NaCu₂F₆ (space group C2/m)
functional: r²SCAN shifted to the HSE06 gap
index of refraction for b-polarized light (589 nm): 0.67
n(589 nm, E ⊥ ab): 1.61
refractive index n along [100] at λ = 589 nm: 1.67